crystal & space group & theory & result \\
\hline
MgP4 & P21/c & DFT (PBEsol) & frequency of the lowest Γ-point optical mode (negative values denote imaginary frequencies) 122.8 cm-1; direction-averaged CLTE at 300 K 7.540 10⁻⁶/K; macroscopic Grüneisen parameter at 300 K 0.770; heat capacity at constant pressure (300 K) 105.95 J/(mol K); entropy at 298.15 K 114.45 J/(mol K) \\
monoclinic K$_2$Zn$_3$O$_4$ & #15 & DFT (r2SCAN) & vibrational contribution to the entropy at 50 K 19.8 J/(mol K); vibrational contribution to the entropy at 100 K 70.2 J/(mol K); vibrational contribution to the entropy at 200 K 163.8 J/(mol K); vibrational contribution to the entropy at 298 K 234.9 J/(mol K); vibrational contribution to the entropy at 600 K 378.9 J/(mol K); vibrational contribution to the entropy at 1000 K 489.6 J/(mol K) \\
orthorhombic perovskite yttrium orthoscandate (YScO3) & - & DFT (r2SCAN) & C$_V$ at 50 K 12.0 J/(mol K); C$_V$ at 100 K 37.0 J/(mol K); C$_V$ at 200 K 78.0 J/(mol K); C$_V$ at 298 K 98.0 J/(mol K); C$_V$ at 600 K 117.0 J/(mol K); C$_V$ at 1000 K 122.0 J/(mol K) \\
tetragonal SrGa$_2$Al$_2$ & #129 & DFT (r2SCAN) & energy above hull (E$_{hull}$) 27 meV/atom; crystal binding energy relative to isolated atoms 3.34 eV atom⁻¹; D(E$_F$) 0.19 per eV per atom; bare linear specific-heat coefficient γ$_b$ 2.20 mJ/(mol K²); density ρ 4.40 g/cm^3 \\